With DFT (PBEsol), we obtain for HfTiN (Cmmm) a volume of the unit cell (Z = 4) of 162.5 Å³ and a volume per atom of 13.54 Å³. Calculations on LiPtAl₂ (Fm3̄m) with PET-OMat-S (machine-learned potential) yield a unit cell volume of 225.6 Å³, a number of formula units Z of 4 and a volume per atom of 14.10 Å³. Calculations on SrCaTa₂O₆ (P4/mmm) with SevenNet-0 (machine-learned potential) yield a cell volume V (10 atoms) of 132.7 Å³ and a volume per atom of 13.27 Å³. Calculations on In₅AlP₄Sb₂ (P3m1) with MS1 yield a volume of the conventional unit cell (12 atoms) of 334.0 Å³ and a volume per atom of 27.84 Å³.